formula & symmetry & method & unit cell volume [Å³] & number of formula units Z & volume per atom [Å³] \\
\hline
Bi2InAu2Ag & P-4m2, No. 115 & TM & 148.3 & 1 & 24.71 \\